r2SCAN run on Rh2 Ti1 Zr1 (Cmcm, No. 63) finished: enthalpy of formation = -0.9 eV per atom
r2SCAN run on Au1 Ca4 Pt1 (C2/c, No. 15) finished: enthalpy of formation = -0.7 eV per atom
r2SCAN run on Ga4Al2NSb5 (P3m1) finished: enthalpy of formation = 0.0 eV per atom
r2SCAN run on B23 C18 N23 (P6̄m2, No. 187) finished: enthalpy of formation = -1.0 eV per atom